Calculated properties

manganese sulfide (MnS) (Fm-3m) was studied in PBE (remark: not the ground state), where its net magnetic moment equals 4.18 μB per formula unit.
BaLa7Mn8O24 (Pm-3m) was studied in r²SCAN+U, where its net magnetic moment equals 31.00 μB per formula unit.
Within PBEsol, Co2Fe (C2/c) (remark: another spin order may be lower) is found to have a net magnetic moment of 5.57 μB per formula unit.
Within r²SCAN, MnFe2PtPd8 (Pmm2) (remark: another spin order may be lower) is found to have a net magnetic moment of 13.84 μB per formula unit.
Within HSE06, Ac3FeAl2O9 (P-3m1) is found to have a net magnetic moment of 0.00 μB per formula unit.
Within r²SCAN, Co2Sn3 (P6_3/mmc) is found to have a net magnetic moment of 0.00 μB per formula unit.
Within r²SCAN, TlBa2SmO5 (Pnma) (remark: 4f moments left out) is found to have a net magnetic moment of 0.00 μB per formula unit.
Within r²SCAN, Rb3OCl (Pnma) is found to have a net magnetic moment of 0.00 μB per formula unit.